compound & space group & functional & fractional contribution of intermode tunnelling to κph at T = 600 K from the phonon Boltzmann equation in r2SCAN [%] & r2SCAN BTE lattice thermal conductivity at 600 K, averaged over x, y and z [W/mK] & lattice thermal conductivity anisotropy ratio κ_max/κ_min at 600 K (BTE, r2SCAN) & lowest principal lattice thermal conductivity at 600 K from the phonon Boltzmann equation with r2SCAN force constants [W/mK] & r2SCAN Boltzmann-equation mean phonon linewidth relative to frequency at 600 K [%] \\
\hline
Th3P4 & I-43d & Boltzmann equation in r2SCAN & 10 & 2.18 & 1.00 & 2.18 & 2.5 \\